- Si: silicon with 1 Ge and 1 P added, and 3 Si removed, in charge state −2, structure d31964: PBEsol total energy change from the initial state -0.72 eV